Simulation summary

crystal & space group & theory & result \\
\hline
C2F14LiP & R3 & r2SCAN+rVV10 & volume of the conventional unit cell (hexagonal axes, 162 atoms) 1950 Å³; volume per atom 12.04 Å³ \\
Ba2AlBiO6 & Fm-3m & PBEsol & unit cell volume 532.3 Å³; number of formula units Z 4; volume per atom 13.31 Å³ \\
cesium niobate (CsNbO3) & P4mm & PBE & unit cell volume (Z = 1) 92.71 Å³ \\
ordered Mg0.5Cd0.5Se & P-4m2 & TM & cell volume 108.5 Å³; number of atoms in the cell 4 \\
CuAl15Sn8O32 & P1 & r2SCAN & cell volume V 782.3 Å³; number of atoms in the cell 56 \\
Be2Mg4TeSe2S3 & Cm & PET-OMAD-S (machine-learned potential) & volume of the unit cell 531.4 Å³; number of atoms in the cell 24 \\
delafossite AgO2Rh & R-3m & r2SCAN+rVV10 & unit cell volume (hexagonal axes, Z = 3) 151.1 Å³ \\
Na5LiSbP & P-6m2 & r2SCAN & unit cell volume 194.6 Å³; number of formula units Z 1 \\
cadmium indium sulfide (CdIn2S4) & Fmm2 & PET-OMat-S (machine-learned potential) & conventional cell volume 750.6 Å³; number of formula units Z 4 \\
HfO5W & C2/m & r2SCAN & unit cell volume (28 atoms) 393.9 Å³ \\
monoclinic Mg4Zn7 & - & r2SCAN & unit cell volume (110 atoms) 1789 Å³ \\
VMoP2 & P-3m1 & r2SCAN & conventional cell volume 55.20 Å³; number of formula units Z 1 \\
F6NaRh & R-3 & r2SCAN+rVV10 & unit cell volume (hexagonal axes, Z = 3) 318.9 Å³ \\
Nb8Ni2PdSb4 & I-42m & PBEsol & cell volume (Z = 2) 530.1 Å³ \\
Cu8Ge4LiMg8Sn4 & F-43m & r2SCAN+rVV10 & conventional cell volume (100 atoms) 1760 Å³ \\
ordered Cs0.5Rb0.5Mg0.5Cd0.5Sb & Pmm2 & LDA & conventional cell volume (6 atoms) 199.5 Å³ \\